## Fe2Al3 [P-3m1]
DFT (PBEsol) results
remark: not the ground state
unit cell volume: 70.55 Å³
number of formula units Z: 1

## HgZnTe$_2$ [R3m, no. 160]
r2SCAN meta-GGA results
conventional cell volume (hexagonal axes): 767.5 Å³
number of formula units Z: 6

## AgS [Pnma]
DFT (PBE) results
volume of the unit cell (32 atoms): 701.5 Å³

## Cd$_4$ZnO$_5$ [R3m, no. 160]
MACE-MPA-0 (machine-learned potential) results
unit-cell volume (hexagonal axes): 481.6 Å³
number of atoms in the cell: 30

## Ti$_7$V$_2$PbSnC$_8$ [P3m1, no. 156]
r2SCAN meta-GGA results
cell volume (Z = 1): 225.5 Å³

## Ti(TeO3)2 [P21/c]
r²SCAN+rVV10 results
conventional cell volume (Z = 2): 293.0 Å³

## In$_5$As$_2$Sb$_3$ [R3m, no. 160]
PET-OMat-S (machine-learned potential) results
conventional cell volume (hexagonal axes): 1012 Å³
number of formula units Z: 3

## LaAgSeTe [P2$_1$/c, no. 14]
SevenNet-0+D3(BJ) (machine-learned potential) results
cell volume V (16 atoms): 408.2 Å³

## barium hexafluorosilicate (BaSiF$_6$) [R-3, no. 148]
r²SCAN+rVV10 results
cell volume V (hexagonal axes): 302.6 Å³
number of formula units Z: 3
volume per atom: 12.61 Å³

## SrCuBiF [P4/nmm]
HSEsol results
cell volume V: 169.0 Å³
number of atoms in the cell: 8

## MgCdS$_2$ [Cm, no. 8]
vdW-DF-cx results
conventional cell volume: 388.4 Å³
number of formula units Z: 4

## dolomite-type BaB$_2$SnO$_6$
r2SCAN meta-GGA results
cell volume (hexagonal axes, 30 atoms): 387.5 Å³
volume per atom: 12.92 Å³